| crystal | space group | functional | result |
|---|---|---|---|
| GeIn2S4 | C2/m | r2SCAN meta-GGA | electric field gradient V_zz at In -4.71 ×10²¹ V/m²; In quadrupolar asymmetry parameter η_Q 0.71; unsigned quadrupole coupling constant (QCC) of In 87.8 MHz; highest pure quadrupole resonance frequency of indium 14.0 MHz; electric field gradient V_zz at Ge 1.13 ×10²¹ V/m²; Ge quadrupolar asymmetry parameter η_Q 0.85 |
| Sr5C4S | Cm | r2SCAN meta-GGA | electric field gradient V_zz at S -2.20 ×10²¹ V/m²; S quadrupolar asymmetry parameter η_Q 0.56; unsigned quadrupole coupling constant (QCC) of S 3.69 MHz; highest pure quadrupole resonance frequency of sulfur 1.94 MHz |